Calculated properties

We ran r2SCAN+rVV10 on EuFrI$_3$ [Cmcm] and found that its sizes of spin moments (with spin-orbit coupling, Eu) is 6.90 μB and its net spin moment (with spin-orbit coupling) is 6.98 μB per formula unit.
When FeInF6 [R-3] (at 600 K) is calculated with r2SCAN+U, the lattice thermal conductivity within one 100 nm grain (a) is 2.1 W/(m K), the lattice thermal conductivity within one 100 nm grain (b) is 2.1 W/(m K) and the lattice thermal conductivity within one 100 nm grain (c) is 2.7 W/(m K).
We ran r2SCAN meta-GGA on GeMg$_3$N$_4$Sr [Cm] and found that its bulk modulus is 115 GPa.
When AlBa$_2$Si [P2$_1$/m] is calculated with r2SCAN meta-GGA, the nearest neighbours (Al–Si) is 2.60 Å and the nearest neighbours (Ba–Si) is 3.46 Å.
We ran r2SCAN meta-GGA on AlInS$_4$Zn [I$\bar{4}$] and found that its electron Frohlich coupling is 0.786, its electron polaron binding is 30 meV, its electron polaron mass is 0.31 m_e and its mean longitudinal polar phonon is 37 meV.
When Ag$_3$Br$_2$F$_6$Ge [C2/m] is calculated with r2SCAN meta-GGA, the electrons per atom (filled shells, Br 4p) is 5.3, the band centre from the Fermi level (filled shells, Br 4p) is -2.51 eV, the electrons per atom (filled shells, F 2p) is 5.6 and the band centre from the Fermi level (filled shells, F 2p) is -3.89 eV.
When α-zirconium oxide phosphate is calculated with r2SCAN meta-GGA, the electronic permittivity is 3.23, the ionic permittivity is 6.46, the refractive index is 1.80, the birefringence is 0.037, the reflectance below the gap is 0.081 and the electronic polarisability is 17.6 Å³ per formula unit.
When AsSY [I4/mmm] is calculated with r2SCAN meta-GGA, the electrons per atom (filled shells, Y 4d) is 1.9, the electrons per atom (filled shells, As 4s) is 1.7, the band centre from the Fermi level (filled shells, As 4s) is -10.60 eV, the electrons per atom (filled shells, As 4p) is 3.4, the electrons per atom (filled shells, S 3p) is 4.7 and the band centre from the Fermi level (filled shells, S 3p) is -3.09 eV.
We ran PET-OMAD-S (machine-learned potential) on AuCuPd$_4$Pt$_2$ [I4/mmm] and found that its volume is 14.6 Å³ per atom.
When AuScTe$_2$ [Amm2] is calculated with r2SCAN+rVV10, the unscreened plasma energy of free electrons is 4.89 eV, the least unscreened plasma energy over polarisations is 0.39 eV, the lowest plasmon is 16.08 eV, the sunlight absorbed by an opaque piece is 49 %, the daylight through a 10 nm film is 30 % and the width of hyperbolic range is 0.86 eV.
When Cu$_5$TiZn$_2$ [I4/mmm] is calculated with r2SCAN meta-GGA, the interband ε2 (3 eV) is 21 and the interband ε2 (5 eV) is 6.3.
When half-Heusler GeHfPt is calculated with r2SCAN meta-GGA, the lowest optical phonon at the zone centre (negative if imaginary) is 172.2 cm⁻¹, the mean lattice thermal conductivity at 300 K is 18.64 W/(m K) and the mean lattice thermal conductivity at 300 K with a single isotope of each element is 19.22 W/(m K).
We ran r2SCAN meta-GGA on the (10$\bar{1}$0) surface plane of Fe$_3$ScSi$_2$ [P6/mmm] and found that its surface energy is 2.17 J/m².
When LaMnAgSi2 [I-4m2] is calculated with r2SCAN + SOC, the orbital moments (spins along c, Ag) is 0.007 μB and the orbital moments (spins along a, Ag) is 0.004 μB.
We ran r2SCAN meta-GGA on a neutral gallium vacancy ($\mathrm{V_{Ga}}$) in GaLaZn [P6$_3$/mmc] (Ga-rich) (remark: Another defect let the crystal relax to a form that is 20 meV per atom lower, so the crystal is unstable at 0 K, and these numbers are for the undistorted form) and found that its formation energy is 2.21 eV.
When CuGaGeZr [P4/nmm] is calculated with r2SCAN meta-GGA (remark: metallic, and in good metals electrons carry most of the heat), the bulk over shear modulus is 1.69, the longitudinal sound speed is 5.32 km/s, the transverse sound speed is 3.06 km/s, the mean sound speed is 3.40 km/s, the Debye temperature is 397 K and the minimum lattice thermal conductivity is 0.98 W/(m K).